Computed values

| compound | space group | theory | remark | result |
|---|---|---|---|---|
| Ir(NO2)3 | R3 | HSE06 | - | calculated Eg (direct) 4.29 eV |
| Hf4Ru5In | P4/mmm | r²SCAN | metallic, and in good metals electrons carry most of the heat | bulk-to-shear modulus ratio 1.95; vl 5.10 km/s; shear wave velocity 2.81 km/s; Debye-averaged speed of sound 3.14 km/s; Debye temperature θD 365 K; theoretical minimum κL 0.91 W/(m K) |
| lead(100)/hafnium disulfide monolayer junction | - | r2SCAN+rVV10 | - | unrelaxed work of adhesion 0.425 J/m²; height of the monolayer above the substrate surface 3.094 Å; contact work function 3.973 eV; vacuum-level shift ΔE_vac upon sheet adsorption 1.120 eV |
| tetragonal Al2Er3 | P42/mnm | r²SCAN | - | shortest Al–Al distance 2.73 Å; minimum Er–Al interatomic distance 3.03 Å |